We ran r2SCAN on Fe3PtNi2 [Cmmm] and found that its min. optical phonon freq. at Γ (imag. as negative) is 126.0 cm-1. We ran PBEsol on Ti2PtPdGa2 intermetallic [P-6m2] and found that its min. optical phonon freq. at Γ (imag. as negative) is 82.10 cm-1. When Fe2Co intermetallic [Fd-3m] is calculated with PET-OMat-S (machine-learned potential), the min. optical phonon freq. at Γ (imag. as negative) is 107.4 cm-1. When the zirconium telluride ZrTe [P4/nmm] (+2.4% biaxial (001) strain at constant perpendicular cell length) is calculated with rVV10 (remark: doubtful), the min. optical phonon freq. at Γ (imag. as negative) is 46.63 cm-1. When InPb intermetallic [P4/mmm] (in the InSn lattice) is calculated with HISS, the min. optical phonon freq. at Γ (imag. as negative) is 28.11 cm-1. We ran r2SCAN on the hafnium niobium oxide HfNb2O7 [Pa-3] and found that its min. optical phonon freq. at Γ (imag. as negative) is 47.05 cm-1, its one-third of the trace of the high-frequency dielectric tensor is 3.268, its mean long-wavelength refractive index is 1.808 and its ne − no is 0.000. When CuGeP2 [I-42d] ((001) in-plane biaxial strain of +1%) is calculated with r2SCAN, the min. optical phonon freq. at Γ (imag. as negative) is 107.2 cm-1. When KNaCaSn intermetallic [F-43m] is calculated with PBEsol, the min. optical phonon freq. at Γ (imag. as negative) is 95.18 cm-1, the lattice thermal conductivity at room temperature, averaged over x, y and z is 1.284 W/mK and the isotropic average of the lattice thermal conductivity tensor at room temperature in the absence of isotopic disorder is 1.290 W/mK. We ran SevenNet-0 (machine-learned potential) on Sn2CSi5 [P-42m] and found that its min. optical phonon freq. at Γ (imag. as negative) is 54.90 cm-1. We ran PET-OMAD-S (machine-learned potential) on SrCaPd2Cd4Si2 [C2] and found that its min. optical phonon freq. at Γ (imag. as negative) is 50.36 cm-1. We ran HSE06+D3(BJ) on As2OSeS [P1] ((010) in-plane biaxial strain of -2.4%) and found that its min. optical phonon freq. at Γ (imag. as negative) is 56.84 cm-1. When the aluminum nickel phosphide AlNiP [P-6m2] (in the MgNiP lattice) is calculated with PBEsol, the min. optical phonon freq. at Γ (imag. as negative) is 58.27 cm-1. We ran r2SCAN on the indium aluminum nitride InAl3N4 [Amm2] and found that its min. optical phonon freq. at Γ (imag. as negative) is 136.2 cm-1, its lattice thermal conductivity at room temperature, averaged over x, y and z is 85.62 W/mK and its isotropic average of the lattice thermal conductivity tensor at room temperature in the absence of isotopic disorder is 86.17 W/mK. We ran LDA on Pt3Cd intermetallic [P4/mmm] and found that its min. optical phonon freq. at Γ (imag. as negative) is 72.69 cm-1. We ran r2SCAN on Cu2CdSnS2Te2 [Fmm2] (at 2 GPa) and found that its min. optical phonon freq. at Γ (imag. as negative) is 43.08 cm-1. When HfPt5 [Cmmm] is calculated with SevenNet-0 (machine-learned potential), the min. optical phonon freq. at Γ (imag. as negative) is 43.69 cm-1. When the strontium lead sulfide Sr2PbS3 [P-3m1] is calculated with PBEsol, the min. optical phonon freq. at Γ (imag. as negative) is 49.83 cm-1 and the κph(300 K) perpendicular to the c axis is 2.317 W/mK. We ran PET-OMat-S (machine-learned potential) on Ni2BiSbAs2 [P21] and found that its min. optical phonon freq. at Γ (imag. as negative) is 60.35 cm-1. We ran PBEsol on Sc2Ir3Zn intermetallic [P-3m1] and found that its min. optical phonon freq. at Γ (imag. as negative) is 113.7 cm-1, its phonon-limited in-plane resistivity ρab at room temperature is 4.718 μΩ cm, its e-ph resistivity at room temperature (I ∥ c) is 4.397 μΩ cm, its electron-phonon coupling strength λ is 0.144 and its electronic mean free path at room temperature is 27.40 nm. When NaScCdCl6 [P3] is calculated with HSE06, the min. optical phonon freq. at Γ (imag. as negative) is 28.07 cm-1. We ran HSE06 on Hf2SeS [Imma] and found that its min. optical phonon freq. at Γ (imag. as negative) is -43.45 cm-1. We ran PET-OMAD-S (machine-learned potential) on YLuPAsO8 [I-4m2] and found that its min. optical phonon freq. at Γ (imag. as negative) is 100.0 cm-1. When SnGeSi10 [P3m1] is calculated with GFN1-xTB (tight binding), the min. optical phonon freq. at Γ (imag. as negative) is 35.75 cm-1. We ran PBEsol on ScTiIr2 intermetallic [Cmmm] and found that its min. optical phonon freq. at Γ (imag. as negative) is 47.34 cm-1, its electron-phonon coupling strength λ is 0.573 and its electronic mean free path at room temperature is 7.626 nm.